P4/nmm BiOF(001) on Pnma Sr2Sn(100) by r²SCAN+rVV10 -> work of interfacial separation 0.66 J m⁻², shortest distance across the interface 2.43 Å
cubic KBr(100)/TiSi2-type RuAl2(111) stack by r²SCAN+rVV10 -> work of interfacial separation 0.406 J m⁻², shortest distance across the interface 2.69 Å, interface dipole (ID) -1.90 eV